Calculated properties

Formula & Space group & System & Functional & Remark & Result \\
\hline
Sc3Sn4B & Immm & - & a learned potential, on a structure that the potential relaxed and DFT didn't & - & V$_{MLIP}$ (MLIP-relaxed geometry, not DFT-relaxed) 20.60 Å^3/atom; energy of formation ΔE$_{f}$ from a machine-learned interatomic potential at the geometry optimized with that potential rather than DFT -0.499 eV atom⁻¹; energy relative to competing phases from a machine-learning potential, on a geometry optimized with the potential but not with DFT 140 meV atom⁻¹ \\
MnGa$_{2}$TeSe$_{3}$ & P1 & - & DFT-HSE06 & - & calculated electronic band gap 2.49 eV \\
Na$_{2}$CdGe$_{2}$S$_{6}$ & Cc & - & rev-vdW-DF2 & - & calculated direct gap E$_{g}$^dir 2.12 eV \\
WMoS4 & Amm2 & - & DFT (LDA) & doubtful: it includes the strain energy of another functional's geometry & ΔE$_{f}$ -1.06 eV atom⁻¹ \\
Ca$_{3}$Y$_{2}$Si$_{3}$O$_{12}$ & Ia-3d & at 600 K & DFT-r2SCAN & - & third-order anharmonic force in classically sampled thermal configurations as a percent of the harmonic force 20; percentage contribution of four-phonon processes to the scattering of heat-carrying phonons 13; coherence contribution to lattice thermal conductivity in percent 53 \\
CdZnTe$_{2}$(100) (P-4m2) [zincblende (110)]/BaPdS$_{2}$(110) (Cmcm) heterojunction & - & - & r²SCAN+rVV10 with HSE06 band edges & - & VBM of CdZnTe$_{2}$ relative to BaPdS$_{2}$ 0.50 eV; CBM of CdZnTe$_{2}$ relative to BaPdS$_{2}$ 0.83 eV \\
Sr2Cu2S3 & C2/m & holes & HSE06 + SOC & - & S (900 K, doping 1e+18 cm⁻³) 734 μV/K; S (900 K, doping 1e+19 cm⁻³) 537 μV/K; S (900 K, doping 1e+20 cm⁻³) 342 μV/K; S (900 K, doping 1e+21 cm⁻³) 163 μV/K \\
ScZn2 & Cmmm & - & HSEsol & - & calculated electronic band gap 0.00 eV \\
LaTlSSe & P-6m2 & on the lattice of YTlSSe & DFT-HSE06 & - & calculated electronic band gap 1.97 eV \\
YNi$_{4}$Cu$_{8}$(310) surface & I4/mmm & no spin & DFT-r2SCAN & - & surface energy 1.88 J m⁻² \\
InBi & Fm-3m & - & DFT-PBEsol & - & calculated electronic band gap 0.00 eV \\
Y$_{4}$RhPd$_{2}$ & R-3m & - & DFT-r2SCAN & - & principal EFG component V$_{zz}$ at the Rh site 0.79 ×10²¹ V/m²; η$_{Q}$(Rh) 0.00; principal EFG component V$_{zz}$ at the Pd site -3.14 ×10²¹ V/m²; η$_{Q}$(Pd) 0.00; modulus of the palladium nuclear quadrupole coupling e²Qq/h 50.1 MHz; maximum palladium nuclear quadrupole resonance (NQR) frequency 15.0 MHz \\
V$_{5}$RhIr$_{4}$ & P4/mmm & - & DFT-r2SCAN & - & site-projected magnetic moment of Rh -0.04 μ_B \\
Al$_{5}$P$_{3}$Sb$_{2}$ & I-4m2 & - & DFT-PBEsol & doubtful & conduction-band effective mass 0.26 m0 \\
Ti$_{10}$Sb$_{6}$P & P-31m & - & DFT-r2SCAN & - & partial DOS of Ti 3d states at E$_{F}$ per eV and Ti atom 0.90; partial DOS of Sb 5s states at E$_{F}$ per eV and Sb atom 0.003; partial DOS of Sb 5p states at E$_{F}$ per eV and Sb atom 0.064; partial DOS of P 3p states at E$_{F}$ per eV and P atom 0.021 \\
Mg3Pd2Cu & Cmmm & - & DFT-r2SCAN & - & R at λ = 450 nm 58 %; R at λ = 550 nm 62 %; R at λ = 633 nm 79 %; R at λ = 650 nm 82 % \\
Y$_{2}$MgGa$_{9}$ & P4/mmm & - & DFT-r2SCAN & - & elastic constant C$_{11}$ 110 GPa; elastic constant C$_{12}$ 49.1 GPa; elastic constant C$_{13}$ 48.5 GPa; elastic constant C$_{33}$ 99.8 GPa; elastic constant C$_{44}$ 32.6 GPa; elastic constant C$_{66}$ 28.3 GPa \\
Ca$_{3}$La$_{2}$Rh$_{2}$ & C2/m & - & DFT-r2SCAN & - & shear modulus 17.3 GPa; tensile modulus 43.8 GPa; Poisson's ratio ν 0.27; density ρ 4.71 g/cm^3; incompressibility K 30.6 GPa; universal anisotropy index A^U 0.26 \\
CoCrS2Br2 & - & sheet, -2% uniaxial strain along a shortest lattice vector & DFT (LDA) & doubtful: the gap is so narrow that the bands may be crossed or inverted & calculated electronic band gap 0.04 eV \\
BaLaGe & P4/nmm & - & DFT-r2SCAN & - & density of states at the Fermi level 0.38 per eV per atom \\
HfIrAl & Cmcm & - & DFT-r2SCAN & - & partial DOS of Hf 5d states at E$_{F}$ per eV and Hf atom 0.50; partial DOS of Ir 5d states at E$_{F}$ per eV and Ir atom 0.30; partial DOS of Al 3p states at E$_{F}$ per eV and Al atom 0.32 \\
Ra$_{2}$SrOsO$_{6}$ & I4/m & - & DFT-r2SCAN & - & magnitude of the spin contribution to the osmium magnetic moment in the presence of SOC 0.83 μ_B \\
Ba2Ga2TaNbO10 & P-1 & - & DFT (LDA) & doubtful: it includes the strain energy of another functional's geometry & ΔE$_{f}$ -3.00 eV atom⁻¹ \\
TlRhF$_{4}$ & C2/c & - & DFT-r2SCAN & - & mean atomic volume 14.8 Å^3/atom \\